Within r²SCAN, γ′-Pt3Al (biaxially strained by -3.6% in the (001) plane, cell otherwise fixed) is found to have a mean density of states in a window of roughly ±0.2 eV centred on E_F of 0.581 states/eV per atom, a mean Fermi speed of 4.282 10⁵ m/s, an E(ε) − E(0) of 74.32 meV atom⁻¹ and an average in-plane normal stress (+ tensile, − compressive) of -24.96 GPa.
HgGa4P4Te (R3m) was studied in r²SCAN, where its mean density of states in a window of roughly ±0.2 eV centred on E_F equals 0.039 states/eV per atom.
The (100) surface of InSbTe4 (C2/m) (11.1 Å film) was studied in PBEsol, where its mean density of states in a window of roughly ±0.2 eV centred on E_F equals 0.607 states/eV per atom.
SrCr2C2 (I4/mmm) (+1% biaxial strain in the (001) plane) was studied in r²SCAN, where its mean density of states in a window of roughly ±0.2 eV centred on E_F equals 0.390 states/eV per atom, its spin polarisation in the vicinity of the Fermi level equals 19.54 %, its largest local magnetic moment (spin contribution) equals 1.879 μ_B, its E(ε) − E(0) equals 1.228 meV atom⁻¹ and its average in-plane normal stress (+ tensile, − compressive) equals 1.804 GPa.
CoPdAgIn (Pmmm, #47) was studied in HISS, where its mean density of states in a window of roughly ±0.2 eV centred on E_F equals 0.282 states/eV per atom, its spin polarisation in the vicinity of the Fermi level equals -2.13 % and its largest local magnetic moment (spin contribution) equals 2.011 μ_B.
Within r²SCAN, Li3In2 (R-3m) (-0.5% biaxial strain in the (0001) plane) is found to have a mean density of states in a window of roughly ±0.2 eV centred on E_F of 0.197 states/eV per atom, an E(ε) − E(0) of 0.550 meV atom⁻¹ and an average in-plane normal stress (+ tensile, − compressive) of -0.559 GPa.
the (110) Au2AgZn surface (P4/mmm, #123) (6.3 Å thick film) was studied in WC (remark: doubtful), where its mean density of states in a window of roughly ±0.2 eV centred on E_F equals 0.243 states/eV per atom.
Within HSE06, a (110) film of Ca2Sn2AsP (about 12 Å thick, with Y for the outermost Ca) (remark: doubtful) is found to have a mean density of states in a window of roughly ±0.2 eV centred on E_F of 0.147 states/eV per atom.
Within PBEsol, BaIr2Cd5 (Immm) is found to have a mean density of states in a window of roughly ±0.2 eV centred on E_F of 0.453 states/eV per atom.
Within r²SCAN, LiIrBi2O6 (R3, #146) ((11-20)-plane biaxial strain: -3.6%) is found to have a mean density of states in a window of roughly ±0.2 eV centred on E_F of 0.449 states/eV per atom, an E(ε) − E(0) of 13.77 meV atom⁻¹ and an average in-plane normal stress (+ tensile, − compressive) of -5.059 GPa.
Within r2SCAN+rVV10, La4CoBiSb (Amm2, #38) (under uniaxial strain of +3% in the [100] direction) is found to have a mean density of states in a window of roughly ±0.2 eV centred on E_F of 0.668 states/eV per atom, an E(ε) − E(0) of 8.299 meV atom⁻¹ and a longitudinal stress in uniaxial tension (+) or compression (−) of 2.788 GPa.
Within PBEsol, Sc2As (P4/nmm, #129) is found to have a mean density of states in a window of roughly ±0.2 eV centred on E_F of 0.767 states/eV per atom, an isotropic shear modulus μ (Hill approximation) of 61.14 GPa, an aggregate Young's modulus Y (VRH) of 150.0 GPa, an elastic stiffness constant C11 of 155.0 GPa, an elastic stiffness constant C12 of 55.93 GPa and an elastic stiffness constant C13 of 47.43 GPa.
Within LDA, Pd7Cd (Fm-3m) (+2.4% biaxial strain in the (110) plane, other dimensions held) is found to have a mean density of states in a window of roughly ±0.2 eV centred on E_F of 1.553 states/eV per atom.
Within optB86b-vdW, LiHfRh4Zn2 (P4/mmm, #123) is found to have a mean density of states in a window of roughly ±0.2 eV centred on E_F of 0.520 states/eV per atom.
Within HSE06, LaRh2PtB (P4/mmm) is found to have a mean density of states in a window of roughly ±0.2 eV centred on E_F of 0.087 states/eV per atom.
Within PBEsol, HgGaSe2 (I4/mcm, #140) (8 GPa) is found to have a mean density of states in a window of roughly ±0.2 eV centred on E_F of 0.351 states/eV per atom.
LuB2C2 (P4/mbm) (+4.5% shear strain between [110] and [001]) was studied in LDA, where its mean density of states in a window of roughly ±0.2 eV centred on E_F equals 0.162 states/eV per atom.
In4AlN3As2 (Cm, #8) (under uniaxial strain of -1% in the [010] direction) was studied in LDA, where its mean density of states in a window of roughly ±0.2 eV centred on E_F equals 0.095 states/eV per atom.
PdNiIn (P4/nmm) was studied in r2SCAN-L, where its mean density of states in a window of roughly ±0.2 eV centred on E_F equals 0.588 states/eV per atom.
Within PBEsol, TiPdCu2 (Pmmn, #59) (lattice parameters set to TiPdAu2 values) is found to have a mean density of states in a window of roughly ±0.2 eV centred on E_F of 0.705 states/eV per atom.
Within r²SCAN, Co4Rh (I4/m, #87) (4 GPa) is found to have a mean density of states in a window of roughly ±0.2 eV centred on E_F of 0.805 states/eV per atom, a spin polarisation in the vicinity of the Fermi level of -65.46 % and a largest local magnetic moment (spin contribution) of 1.962 μ_B.
In2GaP2As (Immm, #71) (10 GPa) was studied in r²SCAN, where its mean density of states in a window of roughly ±0.2 eV centred on E_F equals 0.444 states/eV per atom.
SrPd2SiAs (I4mm, #107) was studied in optB88-vdW, where its mean density of states in a window of roughly ±0.2 eV centred on E_F equals 0.463 states/eV per atom.
YZrN2 (R-3m, #166) was studied in PBEsol, where its mean density of states in a window of roughly ±0.2 eV centred on E_F equals 0.233 states/eV per atom, its mean Fermi speed equals 8.376 10⁵ m/s, its isotropic shear modulus μ (Hill approximation) equals 158.1 GPa, its aggregate Young's modulus Y (VRH) equals 382.6 GPa, its elastic stiffness constant C11 equals 422.7 GPa and its elastic stiffness constant C12 equals 108.0 GPa.
the (110) LaYInGa surface (F-43m, #216) (10.5 Å thick film) was studied in HSE06, where its mean density of states in a window of roughly ±0.2 eV centred on E_F equals 0.518 states/eV per atom.
Within r2SCAN+D3(BJ), V4ZnAlC2 (P-6m2) (+2% uniaxial strain along [1-100]) is found to have a mean density of states in a window of roughly ±0.2 eV centred on E_F of 0.586 states/eV per atom, an E(ε) − E(0) of 4.320 meV atom⁻¹ and a longitudinal stress in uniaxial tension (+) or compression (−) of 6.046 GPa.
Within r²SCAN, Re3Ir (Pm-3m, #221) is found to have a mean density of states in a window of roughly ±0.2 eV centred on E_F of 0.710 states/eV per atom and a mean Fermi speed of 5.767 10⁵ m/s.
LuGeBi (Cmcm) was studied in HSE06, where its mean density of states in a window of roughly ±0.2 eV centred on E_F equals 0.354 states/eV per atom.
CaPtZnAl2 (I4mm) was studied in mBEEF, where its mean density of states in a window of roughly ±0.2 eV centred on E_F equals 0.465 states/eV per atom.
HgGaSSe (R3m) was studied in r2SCAN+D3(BJ), where its mean density of states in a window of roughly ±0.2 eV centred on E_F equals 0.555 states/eV per atom.
A (010)-oriented slab of Ru2Si (thickness ≈ 8 Å, W substituted for the outermost Ru) was studied in HSE12, where its mean density of states in a window of roughly ±0.2 eV centred on E_F equals 0.461 states/eV per atom.
Within r²SCAN, V2Co (I4/mcm, #140) (lattice parameters set to Ta2Co values) is found to have a mean density of states in a window of roughly ±0.2 eV centred on E_F of 1.490 states/eV per atom.